Simulation summary

Calculations on LaAg2Zn3 [P6/mmm, no. 191] with r2SCAN yield a λ of 0.59, a proportion of the total e-ph coupling strength λ carried by the three lowest-lying branches of 35 %, a superconducting Tc of 1.5 K, a Tc^aniso of 1.8 K, a McMillan superconducting critical temperature of 1.7 K and a superconducting transition temperature from the Allen–Dynes formula of 1.7 K.

Calculations on Cd3Hg2S4Te [R3m, no. 160] with PET-MAD-S 1.6 (machine-learned potential) yield a cell volume per atom of 27 Å³/atom.

With PBEsol, we obtain for HfTiMnRh [P4mm, no. 99] an E_f of -0.6 eV atom⁻¹.

With r2SCAN, we obtain for Ac2FeN3 [Immm] a magnetic moment of 0.0 μ_B/atom.

Calculations on ZnCd3TeSe3 [R3m] with MACE-MPA-0 (machine-learned potential) yield a cell volume per atom of 30 Å³/atom.

Calculations on Al4S4TeSe [Cm, no. 8] (-1.5% (100) biaxial strain) with r²SCAN+D3(BJ) yield a minimum optical phonon frequency ω_min at the Γ point (imaginary modes negative) of 43.70 cm-1.

Calculations on LiCeCl5 [C2/c, no. 15] with HSE06 yield a calculated energy gap of 2.9 eV.

With r2SCAN, we obtain for Pd2Sb [Cmc21] (remark: metallic, and in good metals electrons carry most of the heat) a Pugh ratio (K/G) of 3.29, a longitudinal sound velocity of 4.29 km/s, a shear-wave speed cs of 1.99 km/s, an average sound velocity of 2.24 km/s, a Debye characteristic temperature of 257 K and a minimum lattice thermal conductivity κ_min of 0.68 W/(m K).

Calculations on the (11-20) surface of wurtsalt ZnZrN2 [P3m1] with r²SCAN+rVV10 (remark: a learned potential puts a cut that couldn't be used 0.16 J/m² lower) yield a surface electron affinity (semilocal DFT) of 1.86 eV and a surface ionisation energy I at the semilocal level of 4.33 eV.

Calculations on MnAg3Au4 [I4/mmm, no. 139] with r2SCAN yield a G-modulus of 30.6 GPa, a Young's modulus E of 84.8 GPa, a Poisson's ratio ν of 0.39, a volumetric mass density of 14.1 g cm⁻³, a modulus of hydrostatic compression of 125 GPa and a universal anisotropy of 1.0.

Calculations on Tm on Pb's site in PbIBr [Pnma] (in the growth that favours it most) with r²SCAN+rVV10 with HSE06 band edges (remark: further charges may be stable) yield a defect formation enthalpy with the Fermi energy at midgap of 0.58 eV.

Calculations on Re on Mo's site in Mo2SeS3 [P3m1] (site 1b at 1/3 2/3 0.49, in the growth that favours it most) with r²SCAN+rVV10 with HSE06 band edges (remark: further charges may be stable) yield a defect formation enthalpy with the Fermi energy at midgap of 0.49 eV.

Calculations on electrons in DyP [Fm-3m] with HSE06 yield a 900 K Seebeck coefficient when doped to 1e+18 carriers per cubic centimeter of -13 μV K⁻¹, a 900 K Seebeck coefficient when doped to 1e+19 carriers per cubic centimeter of -14 μV K⁻¹, a 900 K Seebeck coefficient when doped to 1e+20 carriers per cubic centimeter of -18 μV K⁻¹ and a 900 K Seebeck coefficient when doped to 1e+21 carriers per cubic centimeter of -41 μV K⁻¹.

With optB88-vdW, we obtain for Cu2CdSiSe4 [I-42m, no. 121] (remark: doubtful: the gap is so narrow that the bands may be inverted) a hole effective mass (harmonic mean over directions) of 0.118 mₑ.

With r2SCAN, we obtain for TlPd3O4 [Fm-3m] (at 300 K) a median mean free path Λ of thermal energy carriers of 27 nm, a median phonon group velocity (heat-carrying modes) of 1.9 km/s and a median lifetime of heat-carrying phonons of 17 ps.

With HSE06, we obtain for Zr on Si's site next to interstitial Li in alpha-quartz SiO2 [P3221] (remark: the host may rearrange around Zr_Si–Li_i(-1); the host may rearrange around Li_i(-1)) a complex binding energy (energy released on pairing) for EF at the CBM of 0.92 eV.

Calculations on Hg3Tl6SeS2 [C2/m, no. 12] with r²SCAN+rVV10 yield an average Bader volume of Hg of 33.4 Å³, an average Bader volume of Tl of 28.3 Å³, an average Bader volume of Se of 31.4 Å³ and an average Bader volume of S of 27.1 Å³.

Calculations on CuCd2GaTe4 [I-42m, no. 121] with r2SCAN yield a calculated energy gap of 0.8 eV.

Calculations on the Ta vacancy (Vac_Ta) in Ta9VO25 [I-4, no. 82] (Wyckoff site 8g, x = 0.12, y = 0.68, z = 1.0) with HSE06 (remark: further charges may be stable) yield a (2+/-) CTL above the VBM of 1.31 eV, a (2+/-) CTL below the CBM of 2.74 eV, a (-/5-) CTL above the VBM of 2.42 eV and a (-/5-) CTL below the CBM of 1.63 eV.

With r2SCAN, we obtain for strontium cyanate [R3c, no. 161] a Sr-projected mean phonon frequency of 126 cm-1, a C-projected mean phonon frequency of 986 cm-1, an O-projected mean phonon frequency of 496 cm-1 and a N-projected mean phonon frequency of 717 cm-1.

Calculations on Hf3Mn7Fe2 [R-3m, no. 166] with r2SCAN yield a zz component of the Fe electric-field-gradient tensor in its principal axis system of -4.95 ×10²¹ V/m² and a η of the EFG at Fe of 0.32.

Calculations on YTiAu4 [P4/mmm] with r2SCAN yield a magnetic moment of 0.0 μ_B/atom.

Calculations on C10H18CaCl2F2N2O4 [P21, no. 4] with r²SCAN+rVV10 yield an average Bader volume of Ca of 12.3 Å³, an average Bader volume of C of 8.0 Å³, an average Bader volume of O of 19.0 Å³, an average Bader volume of N of 13.3 Å³, an average Bader volume of H of 5.2 Å³ and an average Bader volume of Cl of 34.4 Å³.

With r²SCAN+U shifted to the HSE06 gap, we obtain for Ge2VO6 [C2/c, no. 15] an index of refraction at 589 nm for light polarized 18° from the c-axis of 1.93, a refractive index along the b axis at 589 nm of 1.96 and a 589 nm refractive index along an indicatrix axis inclined at 38° to a of 2.03.

With r²SCAN+SOC, we obtain for V2Ni3Rh4 [C2/m, no. 12] an orbital magnetic moment of vanadium with spins along the b axis of -0.007 Bohr magnetons.

Calculations on Zr on La's site in Ba2LaSbO6 [R-3] (in the growth that favours it most) with r²SCAN with HSE06 band edges (remark: further charges may be stable) yield a defect formation energy of the +1 charge state for EF at the valence band edge of -2.70 eV, a defect formation energy of the -1 charge state for EF at the valence band edge of 5.95 eV, a defect formation energy of the -2 charge state for EF at the valence band edge of 10.88 eV and a defect formation energy of the -3 charge state for EF at the valence band edge of 14.70 eV.

Calculations on Ni5Ir [Amm2, no. 38] with r2SCAN yield a saturation magnetization of 0.77 T and an electron spin polarisation at εF of -65 %.

With r2SCAN, we obtain for Y4CON2 [I4/mmm, no. 139] a reflectivity (450 nm) of 26 %, a reflectivity (550 nm) of 26 %, a reflectivity (633 nm) of 26 % and a reflectivity (650 nm) of 27 %.

With PBEsol with the coupling to phonons, we obtain for PrPdAl [P-62m, no. 189] an electronic heat capacity coefficient γel of 6.92 mJ/(mol K²).

Calculations on TaSe3 [P21/m] (at 600 K) with r²SCAN+rVV10 yield a median mean free path Λ of thermal energy carriers of 30 nm, a median phonon group velocity (heat-carrying modes) of 2.1 km/s and a median lifetime of heat-carrying phonons of 14 ps.

With r2SCAN, we obtain for LaGaGe [Cc, no. 9] an unscreened Drude plasma energy of 2.18 eV, a lowest bare plasma energy over all polarisations of 2.06 eV, a lowest volume plasmon energy Ep of 13.97 eV, a fraction of incident sunlight absorbed by an opaque specimen of 47 %, a daylight transmission at 10 nm thickness of 29 % and a width of the hyperbolic frequency range of 0.00 eV.

Calculations on AgBrCl [P21/m, no. 11] (uniaxially strained by -1% along [010]) with rVV10 yield a DOS within ~0.2 eV of EF of 0.703 states/eV per atom, a strain energy of 0.312 meV atom⁻¹ and a uniaxial tensile stress (negative in compression) of -0.390 GPa.